DFT results

| compound | symmetry | method | remark | result |
|---|---|---|---|---|
| GeSiO4 | I-4 | rigid-ion Morse (force field) | doubtful | volume of the conventional unit cell 226.4 Å³; number of formula units Z 2 |
| LuScNb2Si2 | P21/m | PET-OMAD-S (machine-learned potential) | - | volume of the conventional unit cell (Z = 2) 223.6 Å³ |
| ordered cubic perovskite Pb2InNbO6 | - | MS2 | - | volume of the conventional unit cell 553.7 Å³; number of atoms in the cell 40 |
| Zr3O | P-31m | DFT (r2SCAN) | - | volume of the conventional unit cell 144.6 Å³; number of atoms in the cell 8; volume per atom 18.08 Å³ |
| RuWO4 | I41md | PET-OMAD-S (machine-learned potential) | - | volume of the conventional unit cell 259.2 Å³; number of atoms in the cell 24 |
| LaLuO2F2 | P2/c | hybrid DFT (HSE06) | - | volume of the conventional unit cell 181.4 Å³; number of atoms in the cell 12 |
| antifluorite K2Te | - | DFT (PBE) | - | volume of the conventional unit cell (12 atoms) 558.9 Å³; volume per atom 46.57 Å³ |
| NdSbO4 | P21/c | DFT (r2SCAN) | - | volume of the conventional unit cell (24 atoms) 319.9 Å³ |
| LaGa2 | P6/mmm | PET-OMAD-S (machine-learned potential) | - | volume of the conventional unit cell 68.94 Å³; number of formula units Z 1 |
| MnNiIrSn | Pmmm | MS-B86bl | - | volume of the conventional unit cell (4 atoms) 58.28 Å³ |
| CuCd2ScTe4 | Ama2 | hybrid DFT (HSE06) | - | volume of the conventional unit cell (32 atoms) 1058 Å³ |
| GaSeS | Pmna | PET-OMat-S (machine-learned potential) | - | volume of the conventional unit cell 302.0 Å³; number of atoms in the cell 12 |
| In3Ga2AlAs6 | P3m1 | DFT (PBE) | - | volume of the conventional unit cell 325.1 Å³; number of formula units Z 1; volume per atom 27.09 Å³ |
| Zr3NbGa2C2 | P3m1 | PET-OMat-S (machine-learned potential) | - | volume of the conventional unit cell (8 atoms) 131.5 Å³ |
| inverse trirutile Cr2WO6 | P42/mnm | r2SCAN+U | - | volume of the conventional unit cell (Z = 2) 187.2 Å³ |
| ScTaF8 | Pm-3m | r2SCAN+rVV10 | - | volume of the conventional unit cell (Z = 1) 110.3 Å³ |